First-principles data

We ran r²SCAN with HSE06 band edges on O vacancy in HfAs8O18 (C2/c) (site 8f at 0.05 0.46 0.15) (remark: further charges may be stable; From another starting structure this defect rearranged the whole cell, so a lower form exists, its energies are upper limits, and its levels may be wrong) and found that its (2+/0) transition level above the valence band is 1.21 eV and its (2+/0) transition level below the conduction band is 3.94 eV.

We ran HSE06 hybrid DFT on the Ba_{K} defect in K2LiGaF6 (#225) and found that its (1+/1−) transition level above the valence band is 7.59 eV and its (1+/1−) transition level below the conduction band is 1.44 eV.

We ran r²SCAN with HSE06 band edges on Si on Sb's site in SbO2F (Cc) and found that its (1+/0) donor level above the valence band is 1.22 eV, its (1+/0) donor level below the conduction band is 2.01 eV, its (0/1−) acceptor level above the valence band is 1.34 eV and its (0/1−) acceptor level below the conduction band is 1.89 eV.

We ran r²SCAN with HSE06 band edges on the C_{O} defect in triclinic WO3 (#2) (atomic position 2i: 0.22, 0.03, 1.01) (remark: further charges may be stable) and found that its (4+/3+) transition level above the valence band is 2.82 eV, its (4+/3+) transition level below the conduction band is 0.15 eV, its (3+/2+) triple donor level above the valence band is 2.89 eV, its (3+/2+) triple donor level below the conduction band is 0.08 eV, its (2+/1+) double donor level above the valence band is 2.93 eV and its (2+/1+) double donor level below the conduction band is 0.04 eV.